| Formula | Space group | Method | Remark | Result |
|---|---|---|---|---|
| Ti3GaB | Pm-3m | optB88-vdW | - | volume of the conventional unit cell (Z = 1) 76.29 Å³ |
| Magnéli phase V4O7 | - | vdW-DF3-opt2 | - | volume of the conventional unit cell 219.6 Å³; number of atoms in the cell 22; volume per atom 9.980 Å³ |
| Ga4As3Sb | Amm2 | r2SCAN meta-GGA | - | volume of the conventional unit cell 389.2 Å³; number of formula units Z 2 |
| Co2NiGe | P4/mmm | DFT (PBEsol) | doubtful: it relaxed to a cell whose proportions differ from the given one's by over 8% | volume of the conventional unit cell 43.54 Å³; number of formula units Z 1 |
| Fe7Ga | I4/mmm | HSEsol | doubtful | volume of the conventional unit cell (16 atoms) 194.5 Å³ |
| In5P4As | I-4m2 | MACE-MPA-0 (machine-learned potential) | - | volume of the conventional unit cell 545.0 Å³; number of formula units Z 2 |
| CuGa2AsTe2 | I-4m2 | vdW-DF2 | - | volume of the conventional unit cell 353.9 Å³; number of atoms in the cell 12 |
| Ge4Si3C3 | R3m | rev-vdW-DF2 | - | volume of the conventional unit cell (hexagonal axes, 30 atoms) 494.4 Å³; volume per atom 16.48 Å³ |
| WVO4 | Cmmm | PET-OMat-S (machine-learned potential) | doubtful: it relaxed to a cell whose proportions differ from the given one's by over 8% | volume of the conventional unit cell 137.6 Å³; number of atoms in the cell 12 |
| RuCu | R-3m | DFT (PBEsol) | - | volume of the conventional unit cell (hexagonal axes) 75.51 Å³; number of formula units Z 3 |
| BaAg2MnO6 | P1 | r2SCAN meta-GGA | - | volume of the conventional unit cell 1179 Å³; number of formula units Z 8 |
| CsTl3Sn2Cl12 | P-4m2 | PET-OMat-S (machine-learned potential) | - | volume of the conventional unit cell 560.9 Å³; number of atoms in the cell 18 |